DFT results

formula, symmetry, system, functional, volume [Å³/atom]
zinc-blende GaSb, F-43m, -3.6% biaxial strain in the (001) plane, DFT-PBEsol, 27.3
strontium digallide, "I41/amd, tetragonal", -, DFT-r2SCAN, 25.1
B2AsP, "I-42d, tetragonal", -, DFT-r2SCAN, 12.6
YScAu2Ge2, "P3m1, trigonal", -, DFT-r2SCAN, 19.8
ordered PbZr0.5Ti0.5O3, "R3, rhombohedral", -, r²SCAN+rVV10, 13.3
CdNiF6, "R-3, rhombohedral", -, r²SCAN+U, 12.2
RbKCaBr4, "Imma, orthorhombic", -, DFT-r2SCAN, 41.1
Hg2MnTeO6, "R-3, rhombohedral", -, r²SCAN+U, 12.5